Computed values

r²SCAN predicts that YFeAl in R-3m has a total magnetic moment of 0.00 μB/formula unit. r²SCAN gives CdAg2SiSeS3 in Cm a net magnetic moment of 0.00 μB/formula unit. r²SCAN predicts that Pt3Mg4Sb4 in P-43m has a net moment of 0.00 μB per formula unit. r²SCAN+rVV10 gives RbNaNi2RhPtAl2Si2 in Pmm2 a magnetic moment of 0.00 μB per formula unit.